{"formula": "Cu15Ta3Nb2S20", "sg": "P-42m", "xc": "DFT (r2SCAN)", "shear modulus [GPa]": 27.2, "Young's modulus [GPa]": 67.2, "Poisson ratio": 0.24, "density [g/cm³]": 4.66, "hydrostatic bulk modulus [GPa]": 42.7, "universal anisotropy index": 0.69}